DFT results

[DFT (PBE)] TiTaSi₄ (space group No. 22): cell volume (24 atoms) = 344.6 Å³, volume per atom = 14.36 Å³
[MACE-MPA-0 (machine-learned potential)] Co₃NiSi₄ (space group No. 146): volume of the conventional unit cell (hexagonal axes, Z = 3) = 259.6 Å³, volume per atom = 10.81 Å³
[SCAN] diamond cubic Si: unit cell volume = 160.5 Å³, number of atoms in the cell = 8
[r2SCAN meta-GGA] lisiguangite (BiPtCuS₃): unit-cell volume = 485.4 Å³, number of atoms in the cell = 24, volume per atom = 20.23 Å³